r²SCAN predicts that orthorhombic Mg7Ga5Sn (Imm2) has a Ga 4s electron count per atom (filled states) of 1.4, a Ga 4s-band center vs. E_F (occupied states) of -6.07 eV, a Ga 4p electron count per atom (filled states) of 2.8, a Ga 4p-band center vs. E_F (occupied states) of -3.38 eV, a Sn 5s electron count per atom (filled states) of 1.8 and a Sn 5s-band center vs. E_F (occupied states) of -6.64 eV.
r²SCAN gives cubic CoInSn (F-43m) a cobalt 3d density of states at the Fermi energy per eV per cobalt atom of 1.18, an indium 5s density of states at the Fermi energy per eV per indium atom of 0.041, an indium 5p density of states at the Fermi energy per eV per indium atom of 0.29, a tin 5s density of states at the Fermi energy per eV per tin atom of 0.033 and a tin 5p density of states at the Fermi energy per eV per tin atom of 0.33.
r2SCAN, intrinsic part, bands filled at 300 K gives tetragonal BiZr2O2 (I4/mmm) a collinear spin Hall conductivity from r2SCAN with spins parallel to the spin current of 85 ħ/e S/cm and a σ_SH (r2SCAN) of 26 ħ/e S/cm.
r2SCAN+U gives trigonal SrZnVF6 (P312) (temp. 300 K) a κ_lat of 3.3 W m⁻¹ K⁻¹, an isotope-pure lattice thermal conductivity (LTC) of 3.3 W m⁻¹ K⁻¹, a lattice thermal conductivity κ_L for 100 nm grains of 2.5 W m⁻¹ K⁻¹, a phononic thermal diffusivity of 1.3 mm²/s, a volumetric heat capacity at constant volume of 2.49 MJ/(m³ K) and an anharmonic phonon linewidth as a percentage of phonon frequency (weighted by heat capacity) of 3.2.
r²SCAN gives trigonal Mg2ZnO3 (P-3m1) a modulus of elasticity in shear of 104 GPa and an elastic modulus (E) of 261 GPa.
r²SCAN predicts that NbRu2Zn (Fm-3m) has a volume per atom of 14.5 Å^3/atom.
HSE06 predicts that orthorhombic C4H7N2O3PZn (P2_12_12_1) has a computed bandgap energy of 6.04 eV.
r²SCAN gives tetragonal ordered Ge0.25Si0.75 (P-4m2) (temp. 300 K) a heat-carrier mean free path (median) of 1200 nm, a median group velocity of heat-carrying phonons of 3.9 km/s and a median relaxation time τ of the heat carriers of 270 ps.
GGA-PBEsol gives tetragonal ZrCrAl6 (P4/mmm) (remark: without LO-TO splitting) a highest optical phonon frequency at Γ of 365 cm⁻¹.
r2SCAN+U gives rhombohedral Ni3TeO6 (R3) (temp. 600 K) a 50% quantile of the κ_L-weighted phonon frequency distribution of 80 cm⁻¹ and a 90% quantile of the κ_L-weighted phonon frequency distribution of 156 cm⁻¹.
LDA gives FeTi2Ge2 (P4/mbm) a DOS near E_F (about ±0.2 eV) of 0.702 states/eV per atom, a spin polarization around the Fermi energy of -8.54 %, a highest spin moment of any atom of 1.006 Bohr magnetons, a MCA energy (positive for easy-axis anisotropy) of -0.009 meV/atom, a magnetocrystalline anisotropy constant K (K > 0 for an easy axis) of -0.101 MJ/m³ and an orbital magnetic moment of the most magnetic element of 0.031 Bohr magnetons.
GGA-PBEsol predicts that W6Ru7 (R-3m) has a bulk modulus K of 328 GPa.
r2SCAN+U gives monoclinic MgZn4Co6O16 (Cm) a m_e* (DOS) of 3.9 m_0, an effective density of states in the conduction band at 300 K of 1.9e+20 per cm³, a separation between the lowest conduction band and the next one of the same spin of 0.29 eV, an energy of the opposite-spin conduction band minimum above the CBM of 0.56 eV, a m_h of 11 m_0 and a m_h* (DOS) of 7.6 m_0.
r2SCAN with spin–orbit coupling predicts that holes in monoclinic Pb2Ti3O8 (C2/m) has a maximum power factor per unit relaxation time (PF/τ) at 300 K of 4.4 ×10¹⁰ W/(m K² s), a maximum power factor per unit relaxation time (PF/τ) at 600 K of 12 ×10¹⁰ W/(m K² s) and a maximum power factor per unit relaxation time (PF/τ) at 900 K of 21 ×10¹⁰ W/(m K² s).
r²SCAN predicts that antiperovskite Li3OBr (Pm-3m) has a bulk modulus K of 53 GPa.
r²SCAN predicts that hexagonal perovskite RbMgH3 (P63/mmc) has a conduction-band Fröhlich electron–phonon coupling constant of 1.21, an electron-polaron binding energy E_b of 150 meV, an electron-polaron mass m_pol of 0.51 m_0, a Fröhlich polaron coupling constant for holes of 1.91, a polaron binding energy for holes of 239 meV and a hole polaron effective mass of 1.4 m_0.
r²SCAN gives triclinic SrMgSn(PO4)2 (P-1) a highest LO frequency of the IR-active modes of 1176 cm⁻¹.
r²SCAN gives cubic NiRuZnAl (F-43m) a volume-normalised absorption cross-section of a small spherical particle in water over 400–700 nm of 18 μm²/μm³ and a volume-normalised absorption cross-section of a small spherical particle in water over 700–1350 nm of 6.5 μm²/μm³.
r²SCAN gives a (101)-oriented surface of tetragonal V5SiC2 (I4/mcm) (terminated by half a layer of V, with V and C beneath) an outward relaxation of surface V atoms relative to the slab center of -0.16 Å.
r2SCAN+rVV10 gives Cu3Au-type PaIr3(110) deposited on D03 Fe3Si(110) a W_sep of 4.98 J m⁻², a shortest distance across the interface of 2.49 Å and a contact potential across the interface of -0.274 eV.
r²SCAN predicts that orthorhombic SnB2S4 (Cccm) has a m_e* of 0.88 m_0.
HSE06 with spin–orbit coupling gives holes in Cs2TlBiF6 (Fm-3m) a thermoelectric power at 300 K and a carrier density of 1e+18 cm⁻³ of 367 μV/K, a thermoelectric power at 300 K and a carrier density of 1e+19 cm⁻³ of 180 μV/K and a thermoelectric power at 300 K and a carrier density of 1e+20 cm⁻³ of 54 μV/K.
GGA-PBEsol gives tetragonal Ni6CuAgIn4 (I4/mmm) a DOS near E_F (about ±0.4 eV) of 0.554 states/eV per atom.
MACE-MPA-0 (machine-learned potential) predicts that Ta2Zn (Fmmm) (remark: without LO-TO splitting) has a highest optical phonon frequency at Γ of 153 cm⁻¹.
r2SCAN+rVV10 predicts that monoclinic BaCaSiS4 (P2_1/m) has a mean Ba Bader volume of 26.6 Å³, a mean Ca Bader volume of 13.7 Å³, a mean Si Bader volume of 5.3 Å³ and a mean S Bader volume of 31.4 Å³.
optB88-vdW predicts that FeSi-type RuGe has a heat of formation of -0.19 eV/atom.
r²SCAN predicts that orthorhombic CuRuF5 (Imm2) has a site-projected magnetic moment of Cu of 0.44 Bohr magnetons and a site-projected magnetic moment of Ru of 0.90 Bohr magnetons.
r²SCAN gives the Al2O3–largely disordered PbPd interface, interfacial oxygen 4.5 nm⁻² (remark: a learned potential made the glass) a work function of the metal surface exposed by separating the interface of 4.548 eV.
r²SCAN predicts that Sc2MnSnC (P4/mmm) has a Mn NQCC (absolute value) of 106 MHz, a frequency of the uppermost Mn NQR line of 31.7 MHz, an electric field gradient V_zz at Sn of -7.99 ×10²¹ V/m², a Sn quadrupolar asymmetry parameter η_Q of 0.22, an electric field gradient V_zz at C of 0.32 ×10²¹ V/m² and a C quadrupolar asymmetry parameter η_Q of 0.33.
r2SCAN+rVV10 gives triclinic Tb6OsI10 (P-1) (remark: 4f levels left out) a distance to the convex hull of 0.0 meV/atom, a density ρ of 6.40 g/cc and a ΔH_f (incl. SOC) of -1.396 eV/atom.
r2SCAN+U predicts that trigonal Ag2MnF8 (P-3m1) has an electric field gradient V_zz at Ag of 23.0 ×10²¹ V/m², an Ag quadrupolar asymmetry parameter η_Q of 0.00, an electric field gradient V_zz at Mn of 0.86 ×10²¹ V/m², a Mn quadrupolar asymmetry parameter η_Q of 0.00, a Mn NQCC (absolute value) of 6.89 MHz and a frequency of the uppermost Mn NQR line of 2.07 MHz.
r²SCAN predicts that trigonal SrAu8Bi3 (P3m1) has a mean Sr Bader volume of 17.7 Å³, a mean Au Bader volume of 21.3 Å³ and a mean Bi Bader volume of 25.5 Å³.